Simulation summary

[r2SCAN+rVV10 shifted to the HSE06 gap] C2H7ClN4O4S (P-1): direct-transition absorption onset at α = 1 × 10⁴ cm⁻¹ = 4.65 eV, calculated absorption threshold measured from the band-gap energy = 0.18 eV, direct-transition absorption onset at α = 10 × 10⁴ cm⁻¹ = 4.79 eV, α_dir(589 nm) = 0.00 per μm, ideal PCE at 0.5 μm absorber thickness (direct transitions only) = 0.0 %
[r2SCAN shifted to the HSE06 gap+SOC] LiBiTi2O6 (lithium bismuth titanium oxide) (R3): direct-transition absorption onset at α = 1 × 10⁴ cm⁻¹ = 3.79 eV, calculated absorption threshold measured from the band-gap energy = 0.00 eV, direct-transition absorption onset at α = 10 × 10⁴ cm⁻¹ = 4.04 eV, α_dir(589 nm) = 0.00 per μm, ideal PCE at 0.5 μm absorber thickness (direct transitions only) = 0.3 %
[r2SCAN+rVV10 shifted to the HSE06 gap] C30H22Co2N4O10 (P-1): direct-transition absorption onset at α = 1 × 10⁴ cm⁻¹ = 3.35 eV, calculated absorption threshold measured from the band-gap energy = 0.12 eV, direct-transition absorption onset at α = 10 × 10⁴ cm⁻¹ = 3.42 eV, α_dir(589 nm) = 0.00 per μm, ideal PCE at 0.5 μm absorber thickness (direct transitions only) = 1.9 %
[r2SCAN shifted to the HSE06 gap] Na2CdGe2S6 (Cc): direct-transition absorption onset at α = 1 × 10⁴ cm⁻¹ = 3.57 eV, calculated absorption threshold measured from the band-gap energy = 0.14 eV, direct-transition absorption onset at α = 10 × 10⁴ cm⁻¹ = 4.01 eV, α_dir(589 nm) = 0.00 per μm, ideal PCE at 0.5 μm absorber thickness (direct transitions only) = 1.0 %
[r2SCAN+rVV10 shifted to the HSE06 gap] Cd(SH)2 (P-1): direct-transition absorption onset at α = 1 × 10⁴ cm⁻¹ = 3.53 eV, calculated absorption threshold measured from the band-gap energy = 0.06 eV, direct-transition absorption onset at α = 10 × 10⁴ cm⁻¹ = 4.58 eV, α_dir(589 nm) = 0.00 per μm, ideal PCE at 0.5 μm absorber thickness (direct transitions only) = 1.1 %
[r2SCAN shifted to the HSE06 gap] YHfSbO6 (P-31c): direct-transition absorption onset at α = 1 × 10⁴ cm⁻¹ = 5.73 eV, calculated absorption threshold measured from the band-gap energy = 0.24 eV, direct-transition absorption onset at α = 10 × 10⁴ cm⁻¹ = 6.08 eV, α_dir(589 nm) = 0.00 per μm, ideal PCE at 0.5 μm absorber thickness (direct transitions only) = 0.0 %
[r2SCAN shifted to the HSE06 gap] Rb3Ho(PO4)2 (P-3m1) (remark: 4f levels left out): direct-transition absorption onset at α = 1 × 10⁴ cm⁻¹ = 7.29 eV, calculated absorption threshold measured from the band-gap energy = 0.76 eV, direct-transition absorption onset at α = 10 × 10⁴ cm⁻¹ = 7.73 eV, α_dir(589 nm) = 0.00 per μm, ideal PCE at 0.5 μm absorber thickness (direct transitions only) = 0.0 %
[r2SCAN+rVV10 shifted to the HSE06 gap] NaSnBr3 (sodium tin bromide) (Cmc2_1): direct-transition absorption onset at α = 1 × 10⁴ cm⁻¹ = 3.19 eV, calculated absorption threshold measured from the band-gap energy = 0.18 eV, direct-transition absorption onset at α = 10 × 10⁴ cm⁻¹ = 3.65 eV, α_dir(589 nm) = 0.00 per μm, ideal PCE at 0.5 μm absorber thickness (direct transitions only) = 2.7 %
[r2SCAN shifted to the HSE06 gap] Ca7TaSi2N9 (P21/m): direct-transition absorption onset at α = 1 × 10⁴ cm⁻¹ = 3.32 eV, calculated absorption threshold measured from the band-gap energy = 0.01 eV, direct-transition absorption onset at α = 10 × 10⁴ cm⁻¹ = 4.08 eV, α_dir(589 nm) = 0.00 per μm, ideal PCE at 0.5 μm absorber thickness (direct transitions only) = 2.1 %
[r2SCAN+rVV10 shifted to the HSE06 gap] NaAcS2 (I41/amd): direct-transition absorption onset at α = 1 × 10⁴ cm⁻¹ = 3.79 eV, calculated absorption threshold measured from the band-gap energy = 0.27 eV, direct-transition absorption onset at α = 10 × 10⁴ cm⁻¹ = 4.09 eV, α_dir(589 nm) = 0.00 per μm, ideal PCE at 0.5 μm absorber thickness (direct transitions only) = 0.4 %
[r2SCAN+rVV10 shifted to the HSE06 gap] TlCu2IBr2 (P2_1/m): direct-transition absorption onset at α = 1 × 10⁴ cm⁻¹ = 3.58 eV, calculated absorption threshold measured from the band-gap energy = 0.44 eV, direct-transition absorption onset at α = 10 × 10⁴ cm⁻¹ = 3.83 eV, α_dir(589 nm) = 0.00 per μm, ideal PCE at 0.5 μm absorber thickness (direct transitions only) = 1.1 %
[r2SCAN+rVV10 shifted to the HSE06 gap] Ce2SnBr8 (cerium tin bromide) (C2/m): direct-transition absorption onset at α = 1 × 10⁴ cm⁻¹ = 3.90 eV, calculated absorption threshold measured from the band-gap energy = 0.74 eV, direct-transition absorption onset at α = 10 × 10⁴ cm⁻¹ = 4.00 eV, α_dir(589 nm) = 0.00 per μm, ideal PCE at 0.5 μm absorber thickness (direct transitions only) = 0.4 %